Calculated properties

Calculations on monoclinic Mn2IrNi (C2/m, #12) with DFT (PBEsol) yield a unit cell volume of 95.02 Å³ and a number of atoms in the cell of 8.
With r2SCAN+rVV10, we obtain for CuHfTaS5 (P21/m) a unit cell volume (16 atoms) of 328.8 Å³.
Calculations on Cs2LiRuI6 (P-3m1) with r2SCAN+rVV10 yield a unit cell volume of 377.0 Å³ and a number of atoms in the cell of 10.
Calculations on hexagonal LiY3S3TeSe (P-6, #174) with SevenNet-0 (machine-learned potential) yield a unit cell volume (Z = 1) of 338.0 Å³ and a volume per atom of 37.56 Å³.
With PET-OMAD-S+D3(BJ) (machine-learned potential), we obtain for tetragonal LaCuOS (P4/nmm, #129) a unit cell volume (8 atoms) of 124.5 Å³.
With DFT (PBEsol), we obtain for hexagonal AlWCo6 (P-6m2, #187) a unit cell volume of 88.49 Å³ and a number of atoms in the cell of 8.
With PET-OMat-S (machine-learned potential), we obtain for orthorhombic Al2CoRh3Ni2 (Fmmm, #69) a unit cell volume (Z = 4) of 405.8 Å³.
Calculations on monoclinic FrV2Cl8 (C2/m, #12) with r2SCAN+U+rVV10 yield a unit cell volume of 697.0 Å³ and a number of formula units Z of 2.
Calculations on trigonal BaZn2Sb2 (P-3m1, #164) with r2SCAN meta-GGA yield a unit cell volume (5 atoms) of 145.4 Å³.
With DFT (PBEsol), we obtain for tetragonal BaCuSn (P4/nmm, #129) a unit cell volume of 166.0 Å³ and a number of atoms in the cell of 6.
With r2SCAN meta-GGA, we obtain for cubic Ni2CuSb (Fm-3m, #225) a unit cell volume of 208.0 Å³ and a number of formula units Z of 4.
With optB86b-vdW, we obtain for trigonal RbFeMo2O8 (P-3m1, #164) a unit cell volume (12 atoms) of 208.1 Å³.